PBEsol run on TaIr2RuSi2 (I4mm) finished: volume of the unit cell (24 atoms) = 325.8 Å³
PBEsol run on ZnCr2B (P63/mmc) finished: volume of the unit cell = 88.92 Å³, number of atoms in the cell = 8
MACE-MPA-0 (machine-learned potential) run on Cs4PtO4 (C2/m) finished: volume of the unit cell = 470.0 Å³, number of atoms in the cell = 18
PBEsol run on Al2LiNaO4 (C2221) finished: volume of the unit cell (32 atoms) = 371.4 Å³
r2SCAN run on L12 TiPd3 (Pm-3m) finished: volume of the unit cell (4 atoms) = 59.00 Å³
r2SCAN run on BaTa4O11 (P6322) finished: volume of the unit cell = 430.7 Å³, number of atoms in the cell = 32
HSE06+D3 run on SnH2F2 (C2/c) (remark: doubtful: it relaxed to a cell whose proportions differ from the given one's by over 8%) finished: volume of the unit cell (20 atoms) = 294.1 Å³, volume per atom = 14.71 Å³
HSE06 run on BiAsO4 (I41/a) finished: volume of the unit cell (Z = 4) = 303.0 Å³
PET-OMat-S (machine-learned potential) run on NbCsNaSe2 (P3m1) finished: volume of the unit cell = 147.7 Å³, number of formula units Z = 1
r2SCAN run on Ni4Rh3Zn (I4/mmm) finished: volume of the unit cell (Z = 2) = 196.5 Å³
PBEsol0+SOC run on ordered MgAs0.5P3.5 (P1) finished: volume of the unit cell (10 atoms) = 196.2 Å³
r2SCAN run on Cd3P2O8 (P-1) finished: volume of the unit cell = 171.6 Å³, number of atoms in the cell = 13, volume per atom = 13.20 Å³